Simulation summary

crystal	space group	case	functional	result
Pd₃NiCaO₈	#166	absolute temperature 600 K	r2SCAN+U	lattice thermal conductivity (κ_l) along [100] 12 W m⁻¹ K⁻¹; phonon thermal conductivity along b 12 W m⁻¹ K⁻¹; lattice thermal conductivity along the c axis 2.4 W m⁻¹ K⁻¹
double perovskite ReBa₂LiO₆	-	-	r2SCAN	average net Bader charge per Li atom 0.92 e; average net Bader charge per Ba atom 1.62 e; average net Bader charge per Re atom 3.06 e; average net Bader charge per O atom -1.20 e
CuLi₃I₄	#121	-	r2SCAN+rVV10	hole effective mass in the ab plane 3.5 m₀; m_h* (∥ c) 4.0 m₀
CuAgCl₄	#15	-	r2SCAN+rVV10	ΔH_f -0.7 eV/atom